With MACE-MPA-0 (machine-learned potential), we obtain for the (100) face of Ge5 Sn1 (space group #36) (12.3 Å film, hydrogen-capped) a surface formation energy with respect to the bulk and H$_2$ molecules of 0.369 J/m².
Calculations on the (10$\bar{1}$1) face of lonsdaleite Si (4.4 Å film, hydrogen-capped) with r2SCAN yield a surface formation energy with respect to the bulk and H$_2$ molecules of 0.306 J/m².